DFT results

formula & space group & case & functional & result \\
\hline
WMo$_{2}$TiSe$_{8}$ & P3m1, No. 156 & - & LDA & density of states within about 0.4 eV of the Fermi level 0.178 states/eV per atom \\
TiNiAl$_{6}$ & C2, No. 5 & - & WC & density of states within about 0.4 eV of the Fermi level 0.416 states/eV per atom \\
Cr$_{3}$Al$_{4}$ & I4/mmm, No. 139 & - & rMS-RPBEl & density of states within about 0.4 eV of the Fermi level 0.413 states/eV per atom; spin polarisation near the Fermi level -18.01 %; largest spin moment on one atom 2.103 μB \\
V2Co4PtGeSi4 & I4mm & at 10 GPa & r²SCAN & density of states within about 0.4 eV of the Fermi level 0.395 states/eV per atom; spin polarisation near the Fermi level 25.65 %; largest spin moment on one atom 0.713 μB \\